Computed values

Task: estimate the r2SCAN meta-GGA result for Ba1 Na2 O1 (P4/nmm) (spin-orbit: if heavy).
Answer: lowest principal resistivity ρ_min at room temperature (phonon scattering only) 6.87 micro-ohm cm, ρ_max/ρ_min over crystal directions 22.72, electrical resistivity due to phonon scattering at 77 K in the Ziman approximation, using r2SCAN with any correction for spin-orbit interaction 1.89 micro-ohm cm, relative increase in electron-phonon resistivity with temperature at room temperature in r²SCAN (spin-orbit correction included, if any) 0.353 % per K, electron Drude lifetime τ_D at room temperature from r2SCAN, with spin–orbit correction if any 35.2 fs and plasma frequency (r2SCAN, with any SOC correction) 3.71 eV